According to r²SCAN+rVV10 with HSE06 band edges, an As_i center in In8As7P [F-43m, No. 216] (growth conditions most conducive to defect formation) has a ΔEf(q = +3) with the Fermi energy at the VBM of 2.13 eV, a ΔEf(q = +2) with the Fermi energy at the VBM of 2.12 eV, a ΔEf(q = +1) with the Fermi energy at the VBM of 2.25 eV, a ΔEf(q = 0) with the Fermi energy at the VBM of 2.66 eV and a ΔEf(q = -1) with the Fermi energy at the VBM of 3.60 eV.

According to r²SCAN with spin–orbit coupling, Nb2Rh2GaSb [I-42d, No. 122] (remark: The undoped crystal's own electrons and holes change the coefficient by 10 μV/K or more up to 10¹⁸ per cm³ at 600 K and up to 10¹⁹ at 900 K, and the second set's often at heavier doping and lower temperature too. Those values, of which some even have their sign reversed, hang on the gap, and on giving electrons and holes the same relaxation time. HSE06 gives these bands a gap of 0.91 eV) has an undoped a-axis Seebeck coefficient at 300 K of -218 μV K⁻¹, an undoped a-axis Seebeck coefficient at 600 K of -126 μV K⁻¹, an undoped a-axis Seebeck coefficient at 900 K of -136 μV K⁻¹, a thermopower S (undoped, c direction, 300 K) of -494 μV K⁻¹, a thermopower S (undoped, c direction, 600 K) of -327 μV K⁻¹ and a thermopower S (undoped, c direction, 900 K) of -235 μV K⁻¹.

At the r2SCAN level, NaSr3Gd(PO4)3F [P-3, No. 147] shows a net magnetic moment μ of 0.3 μB/atom.

At the OFR2 level, BaCuZn2 [R-3m, No. 166] (remark: doubtful: it includes the strain energy of another functional's geometry) shows an E_f of -0.2 eV/atom.

At the r²SCAN with spin–orbit coupling level, stannite Cu2ZnGeS4 [I-42m] (remark: The undoped crystal's own electrons and holes change the coefficient by 10 μV/K or more up to 10¹⁹ per cm³ at 900 K, and the second set's often at heavier doping and lower temperature too. Those values hang on the gap, and on giving electrons and holes the same relaxation time. r2SCAN usually makes a gap too narrow. HSE06 gives these bands a gap of 1.64 eV) shows a thermopower of the undoped material at 600 K assuming DOS-proportional scattering of -628 μV K⁻¹ and a thermopower of the undoped material at 900 K assuming DOS-proportional scattering of -411 μV K⁻¹.

At the PET-OMat-S (machine-learned potential) level, a neutral Vac_Ca center in CaMg2Rh [Pnma, No. 62] (32-atom cell, chemical potentials of the pure elements) shows a ΔEf of 2.0 eV.

According to r²SCAN with spin–orbit coupling, electron carriers in strontium tellurite (SrTeO3) [P21/c, No. 14] has a maximum power factor per unit relaxation time (PF/τ) at 300 K of 6.9 ×10¹⁰ W/(m K² s), a maximum power factor per unit relaxation time (PF/τ) at 600 K of 14 ×10¹⁰ W/(m K² s) and a maximum power factor per unit relaxation time (PF/τ) at 900 K of 20 ×10¹⁰ W/(m K² s).

According to r²SCAN+rVV10 shifted to the HSE06 gap, YPSe3S [P-1] has a calculated absorption onset relative to the band gap of 0.12 eV, an energy at which direct absorption first reaches 10 per micrometre of 3.14 eV, a 589 nm absorption coefficient due to k-conserving transitions of 0.00 per μm and a maximum theoretical PV efficiency for a 0.5-micrometer-thick absorber (direct absorption only) of 14.8 %.

At the r2SCAN level, CuPtWO6 [Pc, No. 7] (T = 300 K) shows a median MFP of heat-carrying phonons of 48 nm, a median vg of heat-carrying phonons of 2.8 km/s and a median phonon lifetime (heat-carrying modes) of 13 ps.

At the r2SCAN level, PdRh2Te4 [C2/m, No. 12] shows an average Bader volume of Pd of 17.9 Å³, an average Bader volume of Rh of 17.7 Å³ and an average Bader volume of Te of 26.9 Å³.

At the r2SCAN level, Cd2GeP4 [Pnma, No. 62] shows an average self-force constant of Cd of 80 N/m, an average self-force constant of Ge of 209 N/m and an average self-force constant of P of 174 N/m.

According to r²SCAN+rVV10, antifluorite Na2O(111) on an orthorhombic SrGd2O4(100) substrate, coincidence cell 2 has a work of separation per unit area of 0.979 J/m2, a shortest nearest-neighbour distance across the interface of 2.17 Å and an interfacial dipole of -0.938 eV.